At the r2SCAN meta-GGA level, NiAuZn$_2$ (I4/mmm, No. 139) shows a stiffness matrix element C$_{11}$ of 186 GPa, a stiffness matrix element C$_{12}$ of 144 GPa, a stiffness matrix element C$_{13}$ of 134 GPa, a stiffness matrix element C$_{33}$ of 193 GPa, a stiffness matrix element C$_{44}$ of 60.6 GPa and a stiffness matrix element C$_{66}$ of 75.8 GPa.
At the PET-MAD-S 1.6 (machine-learned potential) level, MgHfPdIn (F-43m, No. 216) shows a shear modulus (VRH average) of 27.72 GPa, an E$_{VRH}$ of 76.33 GPa, an elastic stiffness constant C$_{11}$ of 117.9 GPa, an elastic stiffness constant C$_{12}$ of 96.07 GPa, an elastic stiffness constant C$_{44}$ of 50.76 GPa and a Poisson's ratio (Voigt–Reuss–Hill average) of 0.377.
According to r2SCAN meta-GGA, Ag$_2$Cu$_2$O$_3$ (I4$_1$/amd, No. 141) has a maximum phonon wavenumber of 652 cm-1, a frequency of the highest longitudinal optical (LO) mode at the Γ point of 652 cm-1, a mean vibrational frequency of 280 cm-1, a Θ$_D$ from the first moment of the phonon DOS of 538 K, a widest gap in the phonon density of states of 0 cm-1 and a ZPVE of 52.1 meV per atom.
At the r2SCAN with HSE06 band edges level, Mn on Hf's site in Ba2HfO4 (I4/mmm) (remark: further charges may be stable) shows a no-phonon line energy for hole trapping by the defect in charge state -1 of 2.66 eV, a d$_{FC}$ (hole capture, initial charge state -1) of 1.01 eV, a ⟨ħω⟩ (h⁺ capture, initial q = -1) of 69 meV, a Huang–Rhys factor S (lower bound, hole capture, q = -1) of 14.7, a classical barrier for nonradiative hole capture in charge state -1 of 0.67 eV and a vertical emission energy for radiative hole capture by the -1 state of 1.65 eV.
According to r2SCAN+rVV10, Cs2RbSbBr6 (P21/c) has a cesium 5p occupation number per atom of 6.0, an occupied Cs 5p band center relative to the valence band maximum of -7.17 eV, a rubidium 4p occupation number per atom of 6.0, an occupied Rb 4p band center relative to the valence band maximum of -9.82 eV, an antimony 5s occupation number per atom of 2.0 and an occupied Sb 5s band center relative to the valence band maximum of -7.31 eV.
At the r2SCAN+rVV10 level, amorphous Ge23Sn14Te32Se31 (remark: a learned potential made the glass; this method failed its lab check; its conductivities tend to be low) shows a κ at 300 K in the Allen-Feldman model of 0.150 W/m-K and a coefficient of thermal diffusivity at 300 K of 0.118 mm²/s.
According to r2SCAN+rVV10, Ba$_6$AgP$_2$ (P-31m, No. 162) has a Fermi-level DOS projected onto Ba 5d orbitals (per eV per Ba atom) of 0.51, a Fermi-level DOS projected onto Ag 4d orbitals (per eV per Ag atom) of 0.005 and a Fermi-level DOS projected onto P 3p orbitals (per eV per P atom) of 0.19.
According to HSE06 hybrid DFT, WInO$_4$ (Cmmm, No. 65) (biaxially strained by +3% in the (001) plane) has an average volume per atom of 12.4 Å^3/atom.
At the r2SCAN meta-GGA level, La$_3$Au$_3$Zn$_8$ (Immm, No. 71) shows a shortest Zn–Zn distance of 2.58 angstrom, a distance between the nearest gold and zinc atoms of 2.62 angstrom and a distance between the nearest lanthanum and zinc atoms of 3.12 angstrom.
According to r2SCAN+rVV10, LaCuTe$_2$ (P2$_1$/c, No. 14) (at 300 kelvin) has a third- to second-order force ratio F$_3$/F$_2$ in percent at classical thermal displacements of 21, a percent of heat-carrying phonon scattering due to four-phonon processes of 10 and a coherences' conductivity κ$_C$ as a percentage of total lattice thermal conductivity of 13.
At the r2SCAN + spin-orbit coupling level, holes in HfSn2F8 (C2/m) shows a maximum PF/τ at 300 K with a Seebeck coefficient of at least 100 μV/K in magnitude of 6.9 ×10¹⁰ W/(m K² s).
At the rVV10 level, Mn2B (Fddd) shows a near-Fermi-level density of states (DOS, window half-width ≈ 0.4 eV) of 0.994 states/eV per atom.
According to r2SCAN+U, BaNiO2 (barium nickel oxide) (Cmcm) has an electric field gradient (EFG) V$_{zz}$ at barium nuclei of -16.6 ×10²¹ V/m², a η$_Q$(Ba) of 0.57, a Ba quadrupolar coupling magnitude of 94.5 MHz, a highest Ba NQR frequency of 49.7 MHz, an electric field gradient (EFG) V$_{zz}$ at nickel nuclei of -19.1 ×10²¹ V/m² and a η$_Q$(Ni) of 0.15.
According to r2SCAN meta-GGA, Pt$_{12}$In$_3$Ga (P4/mmm, No. 123) has a total DOS at the Fermi energy calculated with SOC of 0.70 per eV per atom.
According to r2SCAN+rVV10 shifted to the HSE06 gap, UHICl (R3m, No. 160) has a calculated absorption onset energy minus bandgap of 0.02 eV, a lowest photon energy with direct absorption coefficient α$_{dir}$ ≥ 10 μm⁻¹ of 2.50 eV, an optical absorption coefficient for vertical transitions at a wavelength of 589 nm of 0.00 per μm and a maximum theoretical PV efficiency for a 0.5-micrometer-thick absorber (direct absorption only) of 15.7 %.
According to r2SCAN meta-GGA, Cs$_2$ZrGe$_3$O$_9$ (P6$_3$/m, No. 176) has a germanium 4p occupation number per atom of 1.0, an occupied Ge 4p band center relative to the valence band maximum of -3.77 eV, an oxygen 2p occupation number per atom of 5.0 and an occupied O 2p band center relative to the valence band maximum of -1.86 eV.